Simulation summary

[r2SCAN+U] NiMn4F10 in P42/mnm: volume of the unit cell = 383.4 Å³, number of atoms in the cell = 30
[PBE+U] Li4Mn3In3O12 in F222: volume of the unit cell (88 atoms) = 1006 Å³
[r2SCAN+rVV10] MnTi4S8 in P-3m1: volume of the unit cell (13 atoms) = 238.2 Å³
[r2SCAN+rVV10] Sc2VTe5 in C2/m: volume of the unit cell (32 atoms) = 911.4 Å³
[r2SCAN meta-GGA] V4MnSi3 in I4/mcm: volume of the unit cell (32 atoms) = 405.4 Å³, volume per atom = 12.67 Å³
[r2SCAN meta-GGA] Pd2TlIn2 in P-3m1: volume of the unit cell (Z = 1) = 103.6 Å³
[HSE06+D3] SrMg2Br6 in R-3: volume of the unit cell (hexagonal axes, 27 atoms) = 771.1 Å³, volume per atom = 28.56 Å³
[DFT (PBEsol)] SnSi3CGe3 in Cm: volume of the unit cell (Z = 2) = 311.0 Å³, volume per atom = 19.43 Å³